DFT-r2SCAN gives Ta3V3B4 (space group Amm2) an average Ta Bader charge of 1.06 e, an average V Bader charge of 0.81 e and an average B Bader charge of -1.41 e.
DFT-r2SCAN predicts that Ca2PaH8 (space group Immm) has an average Bader volume per Ca atom of 12.7 Å³, an average Bader volume per Pa atom of 18.9 Å³ and an average Bader volume per H atom of 8.5 Å³.
r²SCAN shifted to the HSE06 gap predicts that In2Cu2TeS3 (space group C2) has a long-wavelength refractive index of 2.90, an electronic part of the relative permittivity (ε_el) of 8.43, a refractive index at 589 nm of 3.14, a Δn (long-wavelength limit) of 0.055, a birefringence value (Δn) at λ = 589 nm of 0.095 and a direct absorption edge (α = 1 μm⁻¹) of 1.08 eV.
DFT-r2SCAN predicts that Sr10As2Se7 (space group Pnnm) has a formation energy from the elements of -2.08 eV per atom.
DFT-r2SCAN predicts that Y2H4S (space group R-3m) has an energy above the ground-state hull of 0.0 meV per atom, a cohesion energy of 4.12 eV per atom and a density ρ of 4.26 g/cm3.
DFT-HSE06 predicts that Zn2NpO2(PO4)2 (space group C2/m) has a calculated E_g^dir of 3.44 eV.
DFT-HSE06 gives iron(II) thiocyanate (space group C2/m) a calculated band gap of 3.26 eV.
DFT-r2SCAN predicts that BeNb2Ge (space group P21/m) has an imaginary part of the dielectric constant due to interband transitions at 0.5 eV of 52, an imaginary part of the dielectric constant due to interband transitions at 0.75 eV of 41, an imaginary part of the dielectric constant due to interband transitions at 1 eV of 36, an imaginary part of the dielectric constant due to interband transitions at 1.25 eV of 30, an imaginary part of the dielectric constant due to interband transitions at 1.5 eV of 25 and an imaginary part of the dielectric constant due to interband transitions at 2 eV of 20.